First-principles data

Formula & Space group & System & Functional & Electronic heat capacity coefficient γ [mJ/(mol K²)] \\
\hline
Hf₃NbC₂N₂ & Cmmm & - & PBEsol+DMFT & 6.120 \\
LuNi4Ga2Al & R-3m & +0.5% biaxial strain in the (10-10) plane & PBEsol+DMFT & 8.848 \\
ScTiGa & P4/nmm & - & PBEsol+DMFT & 10.917 \\
TaCoSe₅ & Cmcm & - & PBEsol+DMFT & 10.045 \\